[DFT-r2SCAN] CaNi₂Al₄ (space group Pnma): real part ε1 of the complex permittivity for 633 nm light = -8.4, imaginary dielectric function ε2(633 nm) = 11
[DFT-r2SCAN] barytocalcite BaCa(CO₃)₂: energy above hull (E_hull) = 0.0 meV atom⁻¹, cohesive energy Ec = 6.08 eV atom⁻¹, crystal density = 3.70 g/cc [lab value: density 3.66 g/cm³ (barytocalcite, measured specific gravity, natural mineral)]
[DFT-r2SCAN] Nb₂CoSi₂ (space group C2/m): d(log moment)/d(log volume) = 3.58, B = 209 GPa
[r²SCAN+SOC] MgAu₂O₄ (space group I4₁/a): thermopower S (undoped, a direction, 900 K) = 865 μV/K, intrinsic Seebeck coefficient along the c axis at 900 K = -928 μV/K
[PET-MAD-S 1.6 (machine-learned potential)] NaSrHgBi (space group F4̄3m), biaxial ε∥ = -4.5%, (001) plane: E(ε) − E(0) = 22.34 meV atom⁻¹, mean biaxial stress (tension positive) = -2.599 GPa
[DFT-r2SCAN] Ga₂AlCrSe₆ (space group C2/c): zz component of the Ga electric-field-gradient tensor in its principal axis system = 3.88 ×10²¹ V/m², quadrupole asymmetry parameter for gallium = 0.75, magnitude of e²qQ/h at the Ga site = 16.1 MHz, highest Ga NQR frequency = 8.75 MHz, zz component of the Al electric-field-gradient tensor in its principal axis system = -1.42 ×10²¹ V/m², quadrupole asymmetry parameter for aluminum = 0.08
[r²SCAN+U and HSE06] LiNbO3-type FeScO3 (space group R3c) (remark: signs depend on the cell's orientation): piezoelectric charge coefficient d15 = -5.5 pC/N, piezoelectric charge coefficient d22 = -0.9 pC/N, piezoelectric charge coefficient d31 = 0.2 pC/N, piezoelectric charge coefficient d33 = -5.2 pC/N
[r²SCAN+SOC] BaLa2MgO5 (space group Immm), holes: thermoelectric power at 600 K and a carrier density of 1e+18 cm⁻³ = 793 μV/K, thermoelectric power at 600 K and a carrier density of 1e+19 cm⁻³ = 595 μV/K, thermoelectric power at 600 K and a carrier density of 1e+20 cm⁻³ = 397 μV/K, thermoelectric power at 600 K and a carrier density of 1e+21 cm⁻³ = 202 μV/K
[BEEF-vdW] Ni₂AgSn (space group P6₃/mmc): DOS within ~0.2 eV of EF = 0.666 states/eV per atom
[DFT-r2SCAN] BaPbSnO₄ (space group Cmcm): lowest zone-center optical phonon frequency (negative if imaginary) = -120.8 cm-1
[r²SCAN+SOC] cubic ZnO₂, electrons: thermoelectric power at 900 K and a carrier density of 1e+18 cm⁻³ = -845 μV/K, thermoelectric power at 900 K and a carrier density of 1e+19 cm⁻³ = -646 μV/K, thermoelectric power at 900 K and a carrier density of 1e+20 cm⁻³ = -448 μV/K, thermoelectric power at 900 K and a carrier density of 1e+21 cm⁻³ = -248 μV/K
[DFT-HSE06] BaCdZn₂F₈ (space group P1̄): calculated energy gap = 6.10 eV